DFT results

[r2SCAN+rVV10] a-Ge16Te50S34 (at.%) (remark: a learned potential made the glass; the alloy has partly unmixed): mean Born charge of Ge = 2.88 e, mean Born charge of S = -1.62 e, mean Born charge of Te = 0.17 e
[r2SCAN+rVV10] a-La2O3–Ta2O5 (70 mol% La2O3, 30 mol% Ta2O5) (remark: a learned potential made the glass): mean Born charge of La = 4.20 e, mean Born charge of O = -2.55 e, mean Born charge of Ta = 5.52 e
[r2SCAN+rVV10] a-SiO2–SrO (89 mol% SiO2, 11 mol% SrO) (remark: a learned potential made the glass): mean Born charge of O = -1.64 e, mean Born charge of Si = 3.19 e, mean Born charge of Sr = 2.36 e
[r2SCAN+rVV10] a-ZnO–In2O3–SnO2–Ga2O3 (62.4 mol% ZnO, 12.7 mol% In2O3, 22 mol% SnO2, 2.9 mol% Ga2O3) (remark: a learned potential made the glass): mean Born charge of Ga = 2.96 e, mean Born charge of In = 3.22 e, mean Born charge of O = -2.09 e, mean Born charge of Sn = 3.93 e, mean Born charge of Zn = 2.15 e
[r2SCAN+rVV10] amorphous 50.4CaO·27.3Al2O3·9.2BaO·2.2Y2O3·4.8B2O3·6.2MgO (remark: a learned potential made the glass): mean Born charge of Al = 2.51 e, mean Born charge of B = 1.98 e, mean Born charge of Ba = 2.62 e, mean Born charge of Ca = 2.32 e, mean Born charge of Mg = 1.94 e, mean Born charge of O = -1.93 e
[r2SCAN+rVV10] a-O62.5Al25Hf12.5 (remark: a learned potential made the glass): mean Born charge of Al = 2.91 e, mean Born charge of Hf = 4.62 e, mean Born charge of O = -2.08 e
[r2SCAN+rVV10] amorphous Al68Hf19Si13 oxide (remark: a learned potential made the glass): mean Born charge of Al = 2.82 e, mean Born charge of Hf = 4.46 e, mean Born charge of O = -1.92 e, mean Born charge of Si = 3.24 e
[r2SCAN+rVV10] a-HfO2–SiO2–Al2O3 (62.4 mol% HfO2, 31.7 mol% SiO2, 5.8 mol% Al2O3) (remark: a learned potential made the glass): mean Born charge of Al = 2.92 e, mean Born charge of Hf = 4.71 e, mean Born charge of O = -2.13 e, mean Born charge of Si = 3.44 e
[r2SCAN+rVV10] a-Ga2O3–In2O3–HfO2 (31 mol% Ga2O3, 24 mol% In2O3, 45 mol% HfO2) (remark: a learned potential made the glass): mean Born charge of Ga = 3.01 e, mean Born charge of Hf = 4.83 e, mean Born charge of In = 3.32 e, mean Born charge of O = -2.21 e
[r2SCAN+rVV10] a-Al2O3–HfO2 (34.2 mol% Al2O3, 65.8 mol% HfO2) (remark: a learned potential made the glass): mean Born charge of Al = 2.94 e, mean Born charge of Hf = 4.73 e, mean Born charge of O = -2.19 e
[r2SCAN+rVV10] a-Al2O3–Nb2O5–HfO2 (61.7 mol% Al2O3, 25.2 mol% Nb2O5, 13.1 mol% HfO2) (remark: a learned potential made the glass): mean Born charge of Al = 3.05 e, mean Born charge of Hf = 4.98 e, mean Born charge of Nb = 5.38 e, mean Born charge of O = -2.12 e
[r2SCAN+rVV10] a-SiO2–Al2O3–SrO–Li2O (72 mol% SiO2, 8.6 mol% Al2O3, 13.7 mol% SrO, 5.7 mol% Li2O) (remark: a learned potential made the glass): mean Born charge of Al = 2.65 e, mean Born charge of Li = 1.05 e, mean Born charge of O = -1.66 e, mean Born charge of Si = 3.10 e, mean Born charge of Sr = 2.41 e
[r2SCAN+rVV10] a-SiO2–Bi2O3–PbO (46.7 mol% SiO2, 19.8 mol% Bi2O3, 33.5 mol% PbO) (remark: a learned potential made the glass): mean Born charge of Bi = 3.82 e, mean Born charge of O = -2.18 e, mean Born charge of Pb = 2.92 e, mean Born charge of Si = 3.36 e
[r2SCAN+rVV10] a-HfO2–Ga2O3 (82.4 mol% HfO2, 17.6 mol% Ga2O3) (remark: a learned potential made the glass): mean Born charge of Ga = 3.11 e, mean Born charge of Hf = 4.93 e, mean Born charge of O = -2.37 e
[r2SCAN+rVV10] a-Al2O3–B2O3 (57 mol% Al2O3, 43 mol% B2O3) (remark: a learned potential made the glass): mean Born charge of Al = 2.80 e, mean Born charge of B = 2.18 e, mean Born charge of O = -1.68 e
[r2SCAN+rVV10] a-Ta2O5–TiO2–GeO2 (55 mol% Ta2O5, 26.4 mol% TiO2, 18.6 mol% GeO2) (remark: a learned potential made the glass): mean Born charge of Ge = 4.08 e, mean Born charge of O = -2.42 e, mean Born charge of Ta = 6.14 e, mean Born charge of Ti = 4.93 e